| formula | symmetry | method | remark | result |
|---|---|---|---|---|
| Be₂Te₃Zn | Cc | r²SCAN | signs depend on the cell's orientation | linear EO (Pockels) coefficient r33 -1.31 pm/V; linear EO (Pockels) coefficient r21 -0.95 pm/V; linear EO (Pockels) coefficient r62 -0.91 pm/V; linear EO (Pockels) coefficient r11 0.91 pm/V; linear EO (Pockels) coefficient r51 0.67 pm/V; linear EO (Pockels) coefficient r23 0.65 pm/V |
| SrZnOS | Cmc21 | r²SCAN | signs depend on the cell's orientation | linear EO (Pockels) coefficient r33 -1.42 pm/V; linear EO (Pockels) coefficient r23 -0.90 pm/V; linear EO (Pockels) coefficient r51 0.70 pm/V; linear EO (Pockels) coefficient r13 0.39 pm/V; linear EO (Pockels) coefficient r42 -0.26 pm/V |
| calcium gluconate | C2 | r2SCAN and r2SCAN+rVV10 | signs depend on the cell's orientation | linear EO (Pockels) coefficient r63 -0.03 pm/V; linear EO (Pockels) coefficient r12 0.02 pm/V |
| ClGa₃Ge₃Na₄O₁₂ sodalite | - | r²SCAN | signs depend on the cell's orientation | linear EO (Pockels) coefficient r41 -1.21 pm/V |
| Mg₂MoO₇Se | P2₁ | r²SCAN | signs depend on the cell's orientation | linear EO (Pockels) coefficient r22 0.16 pm/V; linear EO (Pockels) coefficient r43 -0.05 pm/V |
| B₂K₃Nb₃O₁₂ | P31m | r²SCAN | signs depend on the cell's orientation | linear EO (Pockels) coefficient r33 -35.8 pm/V; linear EO (Pockels) coefficient r13 -6.34 pm/V; linear EO (Pockels) coefficient r51 -6.03 pm/V; linear EO (Pockels) coefficient r11 -1.00 pm/V |
| GeKS₄Tb | P2₁ | r2SCAN and r2SCAN+rVV10 | signs depend on the cell's orientation | linear EO (Pockels) coefficient r63 -0.23 pm/V; linear EO (Pockels) coefficient r41 -0.04 pm/V |
| AlAuHf | F4̄3m | r²SCAN | signs depend on the cell's orientation | linear EO (Pockels) coefficient r41 2.36 pm/V |
| BaSi4O9 | P-6c2 | r²SCAN | signs depend on the cell's orientation | linear EO (Pockels) coefficient r22 -1.10 pm/V |
| AgMgAsO4 | I-4 | r²SCAN | signs depend on the cell's orientation | linear EO (Pockels) coefficient r13 3.57 pm/V; linear EO (Pockels) coefficient r51 1.91 pm/V; linear EO (Pockels) coefficient r63 -0.90 pm/V; linear EO (Pockels) coefficient r41 -0.60 pm/V |
| cesium neodymium tetraphosphate | P2₁ | r²SCAN | signs depend on the cell's orientation | linear EO (Pockels) coefficient r43 -1.33 pm/V; linear EO (Pockels) coefficient r32 -0.71 pm/V; linear EO (Pockels) coefficient r22 0.36 pm/V; linear EO (Pockels) coefficient r12 0.19 pm/V; linear EO (Pockels) coefficient r63 -0.16 pm/V; linear EO (Pockels) coefficient r41 -0.16 pm/V |
| BaCaCdSb2 | Cmc21 | r2SCAN and r2SCAN+rVV10 | signs depend on the cell's orientation | linear EO (Pockels) coefficient r51 1.07 pm/V; linear EO (Pockels) coefficient r23 0.84 pm/V; linear EO (Pockels) coefficient r13 0.64 pm/V; linear EO (Pockels) coefficient r42 0.54 pm/V; linear EO (Pockels) coefficient r33 0.15 pm/V |
| ZrW2O8 | Pmn21 | r²SCAN | signs depend on the cell's orientation | linear EO (Pockels) coefficient r33 2.88 pm/V; linear EO (Pockels) coefficient r23 2.42 pm/V; linear EO (Pockels) coefficient r42 1.55 pm/V; linear EO (Pockels) coefficient r13 0.80 pm/V; linear EO (Pockels) coefficient r51 0.66 pm/V |
| NH₄NaPO₃F·H₂O | Pc | r2SCAN and r2SCAN+rVV10 | signs depend on the cell's orientation | linear EO (Pockels) coefficient r51 -0.43 pm/V; linear EO (Pockels) coefficient r53 -0.10 pm/V; linear EO (Pockels) coefficient r13 0.05 pm/V; linear EO (Pockels) coefficient r62 0.00 pm/V |
| In₂S₅Te | P1 | r2SCAN and r2SCAN+rVV10 | signs depend on the cell's orientation | linear EO (Pockels) coefficient r63 -2.25 pm/V; linear EO (Pockels) coefficient r12 -1.89 pm/V; linear EO (Pockels) coefficient r43 -1.62 pm/V; linear EO (Pockels) coefficient r32 -1.59 pm/V; linear EO (Pockels) coefficient r21 1.24 pm/V; linear EO (Pockels) coefficient r52 -1.17 pm/V |
| defect chalcopyrite mercury thiogallate | I4̄ | r²SCAN | signs depend on the cell's orientation | linear EO (Pockels) coefficient r41 -5.11 pm/V; linear EO (Pockels) coefficient r63 -4.84 pm/V; linear EO (Pockels) coefficient r51 0.86 pm/V; linear EO (Pockels) coefficient r13 0.74 pm/V |
| MgO₄Zn₃ | Pmn2₁ | r²SCAN | signs depend on the cell's orientation | linear EO (Pockels) coefficient r33 -3.42 pm/V; linear EO (Pockels) coefficient r13 1.50 pm/V; linear EO (Pockels) coefficient r23 1.50 pm/V; linear EO (Pockels) coefficient r42 1.24 pm/V; linear EO (Pockels) coefficient r51 1.23 pm/V |
| CaAu2SnSe4 | I222 | r2SCAN and r2SCAN+rVV10 | signs depend on the cell's orientation | linear EO (Pockels) coefficient r52 -1.29 pm/V; linear EO (Pockels) coefficient r63 0.76 pm/V; linear EO (Pockels) coefficient r41 0.01 pm/V |
| AlInSeTe₃Zn | P1 | r2SCAN and r2SCAN+rVV10 | signs depend on the cell's orientation | linear EO (Pockels) coefficient r61 -0.11 pm/V; linear EO (Pockels) coefficient r13 -0.06 pm/V; linear EO (Pockels) coefficient r33 0.06 pm/V; linear EO (Pockels) coefficient r62 0.05 pm/V; linear EO (Pockels) coefficient r21 0.03 pm/V; linear EO (Pockels) coefficient r31 0.01 pm/V |
| InAl7N8 | Cm | r²SCAN | signs depend on the cell's orientation | linear EO (Pockels) coefficient r11 2.01 pm/V; linear EO (Pockels) coefficient r21 -0.78 pm/V; linear EO (Pockels) coefficient r31 -0.75 pm/V; linear EO (Pockels) coefficient r62 -0.51 pm/V; linear EO (Pockels) coefficient r53 -0.51 pm/V; linear EO (Pockels) coefficient r23 -0.10 pm/V |
| RbCd(CO3)F | P-6c2 | r²SCAN | signs depend on the cell's orientation | linear EO (Pockels) coefficient r22 -2.49 pm/V |
| Na₃O₅Re | P3₁21 | r²SCAN | signs depend on the cell's orientation | linear EO (Pockels) coefficient r41 1.20 pm/V; linear EO (Pockels) coefficient r11 0.06 pm/V |
| LaScSe₆Y₂ | R3 | r2SCAN and r2SCAN+rVV10 | signs depend on the cell's orientation | linear EO (Pockels) coefficient r13 1.25 pm/V; linear EO (Pockels) coefficient r22 1.12 pm/V; linear EO (Pockels) coefficient r11 -1.04 pm/V; linear EO (Pockels) coefficient r33 0.62 pm/V; linear EO (Pockels) coefficient r51 0.51 pm/V; linear EO (Pockels) coefficient r41 -0.04 pm/V |
| LiO₄Rb₂V | Cmc2₁ | r²SCAN | signs depend on the cell's orientation | linear EO (Pockels) coefficient r51 -2.97 pm/V; linear EO (Pockels) coefficient r13 -2.57 pm/V; linear EO (Pockels) coefficient r33 2.06 pm/V; linear EO (Pockels) coefficient r23 0.71 pm/V; linear EO (Pockels) coefficient r42 0.56 pm/V |